First-principles data

When ZrO2 with a crystalline Ta3TiN4 overlayer is calculated with r2SCAN with HSE06 band edges (remark: a learned potential made the glass; doubtful), the hole Schottky barrier is 3.383 eV.
We ran r2SCAN with HSE06 band edges on OsW on amorphous ZrO2 (remark: a learned potential made the glass; doubtful) and found that its hole Schottky barrier is 3.65 eV.